Simulation summary

We ran r2SCAN meta-GGA on Ba2PdIr3O12 (space group R-3m, rhombohedral) and found that its magnetic moment per atom is 0.00 μB/atom.
We ran r2SCAN meta-GGA on Sc6Ni2Rh (space group Immm, orthorhombic) and found that its magnetic moment per atom is 0.00 μB/atom.
We ran r2SCAN+rVV10 on Cu5Fe (space group Cmmm, orthorhombic) and found that its magnetic moment per atom is 0.51 μB/atom.
When FeB-type MnB (space group Pnma) is calculated with r2SCAN meta-GGA, the magnetic moment per atom is 1.04 μB/atom. As measured, MnB (Pnma) has a saturation moment per atom of 0.96 μB (extrapolated to 0 K).
We ran r2SCAN meta-GGA on Li4NpS5 (space group I4/m, tetragonal) and found that its magnetic moment per atom is 0.00 μB/atom.
We ran HSE06 hybrid DFT on Co4Si (space group I4/m, tetragonal) (-1.5% uniaxial strain parallel to [001]) and found that its magnetic moment per atom is 1.38 μB/atom.
We ran r2SCAN meta-GGA on Fe2Co2Ge (space group R-3m, rhombohedral) and found that its magnetic moment per atom is 1.72 μB/atom.
We ran r2SCAN meta-GGA on BaLaCo4P4 (space group P4/mmm) and found that its magnetic moment per atom is 0.00 μB/atom.
We ran r2SCAN+rVV10 on Cu2MgSiTe4 (space group R-3m) and found that its magnetic moment per atom is 0.00 μB/atom.
When MoSbO5 (space group P-1, triclinic) is calculated with HSE06+D3 (remark: the magnetic order is undecided), the magnetic moment per atom is 0.05 μB/atom.
When CrSnO(BO3) (space group Pnma, orthorhombic) is calculated with r2SCAN+U, the magnetic moment per atom is 0.00 μB/atom.
When NiBeZn2S4 (space group I-42m, tetragonal) is calculated with HSE06 hybrid DFT, the magnetic moment per atom is 0.25 μB/atom.
We ran r2SCAN meta-GGA on SrAgF4 (space group I4/mcm, tetragonal) (remark: the magnetic order is undecided) and found that its magnetic moment per atom is 0.17 μB/atom.
We ran r2SCAN meta-GGA on GaNbO4 (gallium niobate) (space group C2/m, monoclinic) and found that its magnetic moment per atom is 0.00 μB/atom.
We ran r2SCAN+rVV10 on Na2CdUSe4 (space group P2/m, monoclinic) and found that its magnetic moment per atom is 0.25 μB/atom.
When Li3Mn2Br8 (space group C2/m, monoclinic) is calculated with r2SCAN+U+rVV10, the magnetic moment per atom is 0.69 μB/atom.
We ran DFT (PBEsol) on the CsCl-type DyCd(110) surface (7.9 Å thick film) and found that its magnetic moment per atom is 2.40 μB/atom.
We ran r2SCAN meta-GGA on Fe4Ni5Pt4 (space group I4/m, tetragonal) and found that its magnetic moment per atom is 1.38 μB/atom.
When CuAl2SnSiAs5 (space group P1, triclinic) is calculated with r2SCAN meta-GGA, the magnetic moment per atom is 0.00 μB/atom.
When VCo6Ge (space group P4/mmm) (-1.5% biaxial strain in the (001) plane) is calculated with r2SCAN meta-GGA (remark: doubtful), the magnetic moment per atom is 0.85 μB/atom.
When In4C4PH12ClF12 (space group R3m) is calculated with r2SCAN meta-GGA, the magnetic moment per atom is 0.00 μB/atom.
When CrAl4 (space group I4/m, tetragonal) is calculated with HSE06 hybrid DFT, the magnetic moment per atom is 0.13 μB/atom.
We ran r2SCAN+rVV10 on K3GdI6 (space group C2) (remark: the magnetic order is undecided) and found that its magnetic moment per atom is 0.70 μB/atom.
We ran HSE06 hybrid DFT on WMnMoAl (space group F-43m, cubic) and found that its magnetic moment per atom is 0.97 μB/atom.